Computed values

According to r2SCAN+rVV10, a (10-14)-oriented surface of Mg-Zr compound MgZr2 [R-3m, no. 166] has a surface energy of 1.61 J/m2.